Calculated properties

formula & symmetry & method & result \\
\hline
LaIrPdSn2 & P4/nmm & r2SCAN & nearest-neighbour Ir–Sn distance 2.58 Å; nearest-neighbour Pd–Sn distance 2.67 Å; nearest-neighbour La–Sn distance 3.48 Å \\
TlPuV$_2$O$_8$ & C2/m, #12 & r2SCAN & nearest-neighbour V–O distance 1.61 Å; nearest-neighbour Pu–O distance 2.11 Å; nearest-neighbour Tl–O distance 2.92 Å \\
Ca$_2$Ag$_4$Zn$_3$In & P$\bar{4}$m2, #115 & r2SCAN & nearest-neighbour Ag–Zn distance 2.53 Å; nearest-neighbour Ag–In distance 2.77 Å; nearest-neighbour Ca–Ag distance 3.22 Å \\
BaPrAgSe$_2$S & Cmcm, #63 & r2SCAN+rVV10 & nearest-neighbour Ag–S distance 2.59 Å; nearest-neighbour Ag–Se distance 2.63 Å; nearest-neighbour Pr–S distance 2.88 Å; nearest-neighbour Ba–S distance 3.15 Å \\
KFeZrS$_3$ & Cmcm, #63 & r2SCAN & nearest-neighbour Fe–S distance 2.28 Å; nearest-neighbour Zr–S distance 2.61 Å; nearest-neighbour K–S distance 3.15 Å \\
C$_{34}$H$_{26}$F$_2$N$_{10}$O$_4$Pd & P$\bar{1}$, #2 & r2SCAN+rVV10 & nearest-neighbour C–H distance 1.08 Å; nearest-neighbour O–N distance 1.23 Å; shortest N–N distance 1.28 Å; nearest-neighbour C–N distance 1.34 Å; nearest-neighbour C–F distance 1.35 Å; nearest-neighbour Pd–N distance 2.03 Å \\
Cs$_3$Sr$_2$PaS$_6$ & C2/m, #12 & r2SCAN+rVV10 & nearest-neighbour Pa–S distance 2.67 Å; nearest-neighbour Sr–S distance 2.99 Å; nearest-neighbour Cs–S distance 3.43 Å \\
BaAgP & P$\bar{6}$m2, #187 & r2SCAN+rVV10 & nearest-neighbour Ag–P distance 2.57 Å; nearest-neighbour Ba–Ag distance 3.42 Å \\